Computed values

Cobalt incorporated on the zirconium sublattice in baghdadite (Ca<sub>3</sub>ZrSi<sub>2</sub>O<sub>9</sub>) was studied in r²SCAN with HSE06 band edges, where its (1−/2−) CTL above the VBM equals 3.69 eV, its (1−/2−) CTL below the CBM equals 2.64 eV and its (2−/3−) CTL above the VBM equals 6.27 eV. The tellurium self-interstitial in sphalerite zinc telluride was studied in r²SCAN+rVV10 with HSE06 band edges, where its (1+/0) CTL above the VBM equals 0.39 eV and its donor ionization energy (1+/0) equals 1.93 eV. Interstitial H in VO(PO4) (space group P4/n) was studied in hybrid DFT (HSE06) (remark: further charges may be stable), where its (1+/0) CTL above the VBM equals 1.92 eV and its donor ionization energy (1+/0) equals 1.18 eV. Ta on Mo's site in Mo2O4(P2O7) (space group Pnma) (site 4c at 0.25 0.25 0.48) was studied in r²SCAN with HSE06 band edges (remark: further charges may be stable), where its (2+/0) CTL above the VBM equals 1.76 eV, its (2+/0) CTL below the CBM equals 2.46 eV, its acceptor ionization energy (0/1−) equals 1.85 eV and its (0/1−) CTL below the CBM equals 2.37 eV. Within r²SCAN with HSE06 band edges, the hydrogen interstitial in AlWO<sub>4</sub> (space group C2/m) (remark: further charges may be stable) is found to have a (1+/0) CTL above the VBM of 1.59 eV and a donor ionization energy (1+/0) of 0.75 eV. Carbon incorporated on the nitrogen sublattice in c-boron nitride was studied in PBE0, where its (1+/0) CTL above the VBM equals 0.67 eV and its acceptor ionization energy (0/1−) equals 1.36 eV. Within DD-RSH-CAM, Li on Hg's site in HgCdO2 (space group C2/m) (remark: The perfect crystal gains by a distortion that a defect or a carrier set off in another calculation, so it is probably unstable at 0 K, and these numbers are for the undistorted form) is found to have a (3+/2+) CTL above the VBM of 0.76 eV, a (3+/2+) CTL below the CBM of 2.13 eV, an acceptor ionization energy (0/1−) of 1.92 eV and a (0/1−) CTL below the CBM of 0.96 eV. A thulium-on-uranium antisite defect in Tm<sub>6</sub>UO<sub>12</sub> (space group R-3) was studied in hybrid DFT (HSE06) (remark: further charges may be stable; 4f levels left out), where its (1−/3−) CTL above the VBM equals 1.37 eV and its (1−/3−) CTL below the CBM equals 2.35 eV. Within r²SCAN+rVV10 with HSE06 band edges, a thorium vacancy in TlCuThSe<sub>3</sub> (space group Cmcm) (remark: further charges may be stable) is found to have a (2+/0) CTL above the VBM of 0.08 eV, a (2+/0) CTL below the CBM of 2.18 eV, a (3−/4−) CTL above the VBM of 0.98 eV and a (3−/4−) CTL below the CBM of 1.27 eV. The oxygen-nitrogen pair (O<sub>N</sub>–N<sub>i</sub>) in wurtzite aluminum nitride was studied in DFT (r2SCAN) (remark: O_N–N_i(+3) is lower with its parts further apart; the host may rearrange around O_N–N_i(+3); O_N–N_i(+2) is lower with its parts further apart; the host may rearrange around O_N–N_i(+2)), where its (3+/2+) CTL above the VBM equals -0.59 eV. The oxygen-oxygen pair (O<sub>i</sub>–O<sub>i</sub>) in HZO (space group Pc) (ordered alloy) was studied in PBE0 (remark: the host may rearrange around O_i–O_i(+4); O_i–O_i(+4) may not be converged), where its (4+/2+) CTL above the VBM equals 1.21 eV. A zinc vacancy in zinc pyroarsenate (space group C2/c) (8f site, fractional coordinates 0.18, 0.31, 0.71) was studied in hybrid DFT (HSE06), where its (1−/2−) CTL above the VBM equals 1.48 eV and its (1−/2−) CTL below the CBM equals 2.72 eV. Within hybrid DFT (HSE06), a tungsten vacancy in 2H-tungsten diselenide is found to have an acceptor ionization energy (0/1−) of 0.46 eV, a (0/1−) CTL below the CBM of 0.99 eV, a (1−/2−) CTL above the VBM of 0.92 eV, a (1−/2−) CTL below the CBM of 0.52 eV, a (2−/3−) CTL above the VBM of 1.39 eV and a (2−/3−) CTL below the CBM of 0.05 eV. Within hybrid DFT (HSE06), terbium incorporated on the cadmium sublattice in MgCdTe<sub>2</sub> (space group Pmc2<sub>1</sub>) (remark: 4f levels left out) is found to have a (1+/1−) CTL above the VBM of 2.28 eV and a (1+/1−) CTL below the CBM of 0.14 eV. Within hybrid DFT (HSE06), fluorine incorporated on the selenium sublattice in SrLaAgSe<sub>2</sub>S (space group Cmcm) (remark: further charges may be stable) is found to have a (1+/1−) CTL above the VBM of 2.17 eV and a (1+/1−) CTL below the CBM of 0.14 eV. An oxygen-on-fluorine antisite defect in ZnWO<sub>3</sub>F<sub>2</sub> (space group Cmcm) was studied in r²SCAN with HSE06 band edges, where its (1+/0) CTL above the VBM equals 0.96 eV, its donor ionization energy (1+/0) equals 4.08 eV, its acceptor ionization energy (0/1−) equals 1.90 eV and its (0/1−) CTL below the CBM equals 3.14 eV. Within hybrid DFT (HSE06), a hafnium-on-barium antisite defect in Ba<sub>3</sub>HfF<sub>10</sub> (space group Cmcm) (4c lattice site at (0, 0.11, 0.25) in reduced coordinates) is found to have a (2+/0) CTL above the VBM of 7.38 eV, a (2+/0) CTL below the CBM of 1.58 eV, an acceptor ionization energy (0/1−) of 8.25 eV, a (0/1−) CTL below the CBM of 0.71 eV, a (1−/2−) CTL above the VBM of 8.73 eV and a (1−/2−) CTL below the CBM of 0.22 eV. Within hybrid DFT (HSE06), silicon incorporated on the antimony sublattice in double perovskite Ba<sub>2</sub>DySbO<sub>6</sub> (remark: 4f levels left out) is found to have an acceptor ionization energy (0/1−) of 1.15 eV and a (0/1−) CTL below the CBM of 4.49 eV. Manganese incorporated on the zirconium sublattice in reidite (zirconium silicate) (space group I4<sub>1</sub>/a) was studied in hybrid DFT (HSE06), where its (2+/1+) CTL above the VBM equals 0.28 eV, its (2+/1+) CTL below the CBM equals 5.70 eV, its (1+/0) CTL above the VBM equals 0.39 eV, its donor ionization energy (1+/0) equals 5.59 eV, its acceptor ionization energy (0/1−) equals 1.08 eV and its (0/1−) CTL below the CBM equals 4.90 eV. Nitrogen incorporated on the sulfur sublattice in 2H-molybdenum disulfide was studied in DFT (r2SCAN), where its acceptor ionization energy (0/1−) equals 0.12 eV. B on Ga's site next to Mg on Ga's site in wurtzite GaN (space group P63mc) was studied in DFT (r2SCAN), where its acceptor ionization energy (0/1−) equals 0.12 eV. Within r²SCAN with HSE06 band edges, interstitial In in brownmillerite Sr2In2O5 (space group Ima2) is found to have a (1+/0) CTL above the VBM of 2.28 eV and a donor ionization energy (1+/0) of 0.03 eV. Lithium incorporated on the magnesium sublattice in inverse spinel magnesium gallate (space group Imma) was studied in DD-RSH-CAM (remark: further charges may be stable), where its acceptor ionization energy (0/1−) equals 2.31 eV and its (0/1−) CTL below the CBM equals 3.83 eV. Within r²SCAN with HSE06 band edges, a sulfur vacancy in wurtzite-stannite Cu<sub>2</sub>HgGeS<sub>4</sub> (space group Pmn2<sub>1</sub>) (site at 0 0.34 0.09, multiplicity 2, Wyckoff letter a) is found to have an acceptor ionization energy (0/1−) of 1.01 eV and a (0/1−) CTL below the CBM of 0.18 eV.